Simulation summary

Crystal & Space group & Theory & Remark & Result \\
\hline
KNb$_6$Te$_8$ & P-3, #147 & r²SCAN+rVV10 & - & conventional cell volume (Z = 1) 371.2 Å³ \\
HgZn5S3Te3 & P3m1 & PET-OMAD-S (machine-learned potential) & - & conventional cell volume 292.5 Å³; number of atoms in the cell 12 \\
AcBrGeMg & R-3m, #166 & r²SCAN+D3(BJ) & - & conventional cell volume (hexagonal axes, 24 atoms) 735.8 Å³; volume per atom 30.66 Å³ \\
CrF$_5$Mg & C2/c, #15 & MACE-MPA-0 (machine-learned potential) & - & conventional cell volume 358.4 Å³; number of atoms in the cell 28 \\
Sc3Sb2Te & P-3m1 & HSE12 & - & conventional cell volume (Z = 1) 151.1 Å³; volume per atom 25.18 Å³ \\
HgLi$_2$S$_2$SnTe$_2$ & Fmm2, #42 & DFT-PBEsol & - & conventional cell volume (32 atoms) 860.1 Å³ \\
AsOsTe & P2$_1$/c, #14 & DFT (r2SCAN) & - & conventional cell volume 241.2 Å³; number of atoms in the cell 12 \\
Na2F3 & R-3c & WC & doubtful: it relaxed to a cell whose proportions differ from the given one's by over 8% & conventional cell volume (hexagonal axes) 446.2 Å³; number of atoms in the cell 30 \\